Computed values

Compound  Space group  Functional  Remark  Result  experiment
Co2 Na7 O6 Rb1  C2/m  DFT (r2SCAN)  -  energy above the convex hull 0.0 meV per atom; cohesive energy 3.56 eV atom⁻¹; ρ 3.08 g/cm^3  -
Cu1 Li3 Np2 Se6  C2/m  DFT (r2SCAN)  -  energy above the convex hull 59 meV per atom; cohesive energy 4.05 eV atom⁻¹; ρ 6.43 g/cm^3  -
Cr2 La1 O8 Sm1  I4̄m2  r2SCAN+U  4f levels left out  energy above the convex hull 10 meV per atom; ρ 5.01 g/cm^3; net moment of the non-4f electrons 0.00 μB per formula unit  -
orthorhombic perovskite strontium stannate  Pnma  DFT (r2SCAN)  -  energy above the convex hull 0.0 meV per atom; cohesive energy 5.20 eV atom⁻¹; ρ 6.37 g/cm^3; spin-orbit-corrected formation energy per atom -2.477 eV atom⁻¹  density 6.434 g/cm³ (perovskite, from unit-cell volume)
As1 In2 Li1 Se2  I4̄m2  r2SCAN+rVV10  -  energy above the convex hull 8 meV per atom; cohesive energy 3.36 eV atom⁻¹; ρ 4.90 g/cm^3  -
Pb9(ClO4)2F16  R-3  r2SCAN+rVV10  -  energy above the convex hull 43 meV per atom; cohesive energy 3.82 eV atom⁻¹; ρ 6.90 g/cm^3; spin-orbit-corrected formation energy per atom -1.796 eV atom⁻¹  -
Cs2 Mg1 S4 Zn2  C2/m  r2SCAN+rVV10  -  energy above the convex hull 30 meV per atom; cohesive energy 3.43 eV atom⁻¹; ρ 4.13 g/cm^3  -
Ag2 S4 Sn1 Sr1  I222  DFT (r2SCAN)  -  energy above the convex hull 0.0 meV per atom; cohesive energy 3.70 eV atom⁻¹; ρ 4.75 g/cm^3; spin-orbit-corrected formation energy per atom -0.872 eV atom⁻¹  -
Br6 Na2 Zr1  R3̄  r2SCAN+rVV10  -  energy above the convex hull 0.0 meV per atom; cohesive energy 3.60 eV atom⁻¹; ρ 3.81 g/cm^3  -
I2 Si1 Y2  R3̄m  r2SCAN+rVV10  -  energy above the convex hull 0.0 meV per atom; cohesive energy 4.63 eV atom⁻¹; ρ 4.73 g/cm^3; spin-orbit-corrected formation energy per atom -1.340 eV atom⁻¹  -
Br4 Cs2 F2 Zr1  C2/m  r2SCAN+rVV10  -  energy above the convex hull 55 meV per atom; cohesive energy 4.19 eV atom⁻¹; ρ 4.30 g/cm^3  -
Sb1 Se2  C2/m  r2SCAN+rVV10  -  energy above the convex hull 10 meV per atom; cohesive energy 2.97 eV atom⁻¹; ρ 5.46 g/cm^3; spin-orbit-corrected formation energy per atom -0.224 eV atom⁻¹  -
SrTe3  Pnma  r2SCAN+rVV10  -  energy above the convex hull 101 meV per atom; cohesive energy 3.28 eV atom⁻¹; ρ 5.25 g/cm^3; spin-orbit-corrected formation energy per atom -0.914 eV atom⁻¹  -
K2ThBr2Cl4  I4/mmm  r2SCAN+rVV10  -  energy above the convex hull 82 meV per atom; cohesive energy 4.08 eV atom⁻¹; ρ 3.47 g/cm^3; spin-orbit-corrected formation energy per atom -2.259 eV atom⁻¹  -
C₂H₇AsO₂  C2/c  r2SCAN+rVV10  -  energy above the convex hull 133 meV per atom; cohesive energy 3.86 eV atom⁻¹; ρ 2.06 g/cm^3  -
Bi1 Lu1 O3  Pnma  DFT (r2SCAN)  -  energy above the convex hull 36 meV per atom; cohesive energy 5.56 eV atom⁻¹; ρ 9.96 g/cm^3; spin-orbit-corrected formation energy per atom -2.445 eV atom⁻¹  -
BaSr3Ti4O12  P4/mmm  DFT (r2SCAN)  -  energy above the convex hull 4 meV per atom; cohesive energy 6.45 eV atom⁻¹; ρ 5.36 g/cm^3  -
GdI2Br  C2/m  r2SCAN+rVV10  -  energy above the convex hull 18 meV per atom; cohesive energy 3.92 eV atom⁻¹; ρ 4.93 g/cm^3; spin-orbit-corrected formation energy per atom -1.738 eV atom⁻¹  -
Bi12 Ni1 O20  C2  r2SCAN+U  -  energy above the convex hull 45 meV per atom; ρ 9.08 g/cm^3; spin-orbit-corrected formation energy per atom -1.136 eV atom⁻¹  -
Li3Ag3P2S8  P1  DFT (r2SCAN)  -  energy above the convex hull 1 meV per atom; cohesive energy 3.41 eV atom⁻¹; ρ 3.36 g/cm^3  -
Ac2 Cu1 O4  I4/mmm  DFT (r2SCAN)  -  energy above the convex hull 36 meV per atom; cohesive energy 5.98 eV atom⁻¹; ρ 8.75 g/cm^3; spin-orbit-corrected formation energy per atom -2.790 eV atom⁻¹  -
I8 Na1 Pu2 Rb1  P2/m  r2SCAN+U  -  energy above the convex hull 51 meV per atom; ρ 4.73 g/cm^3  -
C10H8N6  P21/c  r2SCAN+rVV10  -  energy above the convex hull 273 meV per atom; cohesive energy 5.10 eV atom⁻¹; ρ 1.54 g/cm^3  -
Ca₂Ge(PO₄)₂·2H₂O  P1̄  DFT (r2SCAN)  -  energy above the convex hull 75 meV per atom; cohesive energy 4.91 eV atom⁻¹; ρ 3.12 g/cm^3  -
Ba₂NpCmO₆  C2/m  r2SCAN+U  -  energy above the convex hull 0.0 meV per atom; ρ 8.37 g/cm^3; total magnetic moment 9 μB per formula unit  -
F11 Na1 Ti1 Zr2  C2/m  r2SCAN+U  -  energy above the convex hull 12 meV per atom; ρ 3.46 g/cm^3  -
O9 Ta2 Th2  C222₁  DFT (r2SCAN)  -  energy above the convex hull 26 meV per atom; cohesive energy 7.69 eV atom⁻¹; ρ 9.60 g/cm^3; spin-orbit-corrected formation energy per atom -3.585 eV atom⁻¹  -
Na3 S6 Sm2 Tm1  C2/m  DFT (r2SCAN)  4f levels left out  energy above the convex hull 4 meV per atom; ρ 4.38 g/cm^3  -
C10H15Br2N3Zn  P-1  r2SCAN+rVV10  -  energy above the convex hull 160 meV per atom; cohesive energy 4.42 eV atom⁻¹; ρ 2.04 g/cm^3  -
C₈H₂₀I₄N₄Zn  P1̄  r2SCAN+rVV10  -  energy above the convex hull 150 meV per atom; cohesive energy 3.88 eV atom⁻¹; ρ 2.80 g/cm^3; spin-orbit-corrected formation energy per atom -0.225 eV atom⁻¹  -
Gd1 P1 S2 Se2  P1̄  r2SCAN+rVV10  -  energy above the convex hull 9 meV per atom; cohesive energy 4.33 eV atom⁻¹; ρ 4.54 g/cm^3  -
C₁₂H₆O₄S₄  P2₁/c  r2SCAN+rVV10  -  energy above the convex hull 358 meV per atom; cohesive energy 5.10 eV atom⁻¹; ρ 1.83 g/cm^3  -